formula	symmetry	system	theory	remark	result
intermetallic Co2AgZn9	P4/mmm, no. 123	-	r2SCAN meta-GGA	metallic, and in good metals electrons carry most of the heat	K/G 2.42; longitudinal sound velocity 4.58 km/s; vt 2.36 km/s; average sound velocity 2.65 km/s; θ_Debye 332 K; κL,min 0.92 W m-1 K-1
Y5Au2Si2	Cmce	-	r2SCAN meta-GGA	-	Si-site Vzz 2.83 ×10²¹ V/m²; electric field gradient asymmetry η at the silicon nucleus 0.45
In5AlP5As	Cm	-	HISS+SOC	-	calculated largest gap near EF 1.845 eV; calculated HOMO-LUMO gap 1.845 eV
Cs2SeS4	C2/m, no. 12	-	HSE06 hybrid DFT	-	calculated minimum direct band gap 2.32 eV; calculated E_gap with SO coupling 2.18 eV
rubidium cadmium bromide Rb4CdBr6	R-3c, no. 167	-	r²SCAN and r²SCAN+rVV10	-	maximum polar-mode LO frequency ωLO 151 cm^-1
intermetallic SrRuIrGa2	I-4m2, no. 119	-	r2SCAN meta-GGA	-	calculated E_gap with SO coupling 0.00 eV
strontium gallium phosphide Sr3Ga2P4	C2/c, no. 15	silicon incorporated on the gallium sublattice	r²SCAN with HSE06 band edges	-	zero-phonon line (ZPL) for hole capture at q = 0 1.55 eV; lattice reorganization energy λ (h⁺ capture, initial q = 0) 0.22 eV; mean phonon energy Eph for capture of a hole by the 0 charge state 26 meV; lower limit on the Huang–Rhys factor for hole capture by a center of charge 0 8.5; classical activation barrier to radiationless hole capture at a centre of charge 0 2.01 eV; emission peak energy for radiative hole capture in charge state 0 1.33 eV
zinc beryllium telluride Zn3BeTe4	I-42m, no. 121	-	r²SCAN+rVV10 and r²SCAN	-	hole–LO-phonon Fröhlich coupling αh 0.453; h⁺ polaron binding energy 13 meV; effective LO phonon energy ħω_LO 28 meV